First-principles data

compound; symmetry; system; method; density of states within about 0.4 eV of the Fermi energy [states/eV per atom]
Zr2TiSe6; C2/m; La substituting for Zr, 1 in 6; r2SCAN+D3(BJ); 0.246